DFT results

## Ga1 In1 O4 Zn1 (space group R3m, rhombohedral), Mg replacing Ga (Mg_Ga)
r2SCAN with HSE06 band edges results
remark: further charges may be stable
unpaired-electron count n_unp at a net charge of 0: 1
unpaired-electron count n_unp at a net charge of -1: 0.00

## Ta2B (space group I4/mcm)
r²SCAN results
ρ_calc: 15.20 g cm⁻³
energy relative to competing phases: 33 meV per atom
cohesion energy: 7.95 eV atom⁻¹
DOS at EF: 0.44 per eV per atom
measured: density = 15.18 g/cm³ (C16, tetragonal, calculated from the unit cell)

## As1 O4 Ru1 (space group I4_1md, tetragonal)
r²SCAN results
Ru-projected ⟨ωph⟩: 273 cm-1
As-projected ⟨ωph⟩: 258 cm-1
O-projected ⟨ωph⟩: 475 cm-1

## ZnIn2Ga (space group R3m)
r²SCAN results
hyperbolic bandwidth: 0.00 eV
mean interband ε″ (800–2500 nm): 46

## Cd2 Cl7 Na3 (space group Cmc2_1, orthorhombic)
r²SCAN results
E_hull: 21 meV per atom
cohesion energy: 2.93 eV atom⁻¹
ρ_calc: 3.13 g cm⁻³

## Lu3 O14 Sc1 Si4 (space group P2, monoclinic), temperature: 300
r²SCAN results
r2SCAN BTE lattice thermal conductivity along c at 300 K: 7.39 W/m·K

## O7 Pa2 Ra2 (space group Imma, orthorhombic)
r²SCAN results
magnetic moment: 0.00 Bohr magnetons per atom

## C1 N1 Sn4 Zr4 (space group C2/m, monoclinic)
HSE06 results
calculated energy gap: 0.00 eV

## Cu2 Ga2 S3 Se1 (space group C2, monoclinic)
PBEsol results
harmonic mean of the directional hole effective masses: 0.277 mₑ
Voigt–Reuss–Hill shear modulus: 36.18 GPa
Young's modulus E in the Hill approximation: 94.79 GPa
max. Γ phonon freq. (computed cell): 345.7 cm-1
CuGaSe2–CuGaS2 mixing energy (I-42d endmembers as reference): 4.484 meV per atom
VRH Poisson's ratio: 0.310

## Mn1 N3 Ti4 (space group P6_3/mmc, hexagonal)
a learned potential, on a structure that the potential relaxed and DFT didn't results
volume after relaxation with a machine-learning interatomic potential instead of DFT: 11.22 Å³ per atom
MLIP formation energy (MLIP-relaxed structure, no DFT relaxation): -1.362 eV atom⁻¹
ΔE_MLIP vs. competing phases (MLIP-relaxed, not DFT-relaxed): 78 meV per atom

## In3 Pt4 Sn1 (space group I4/mmm, tetragonal)
PBEsol results
volume per atom: 17.7 Å³ per atom

## Ge1 In2 Pd1 Te5 (space group P-3m1, trigonal)
r2SCAN+rVV10 results
volume per atom: 29.8 Å³ per atom